| compound | space group | theory | result |
|---|---|---|---|
| Ta-Ir compound TaIr | P4/nmm | DFT (PBEsol) | energy of formation -0.4 eV/atom |
| ordered Mg0.25Zn0.75O | Pmn21 | DFT (r2SCAN) | rms displacement along one axis (O, 0 K) 5.4 pm; rms displacement along one axis (O, 300 K) 8.0 pm; rms displacement along one axis (Mg, 0 K) 5.0 pm; rms displacement along one axis (Mg, 300 K) 8.0 pm; rms displacement along one axis (Zn, 0 K) 4.2 pm; rms displacement along one axis (Zn, 300 K) 8.2 pm |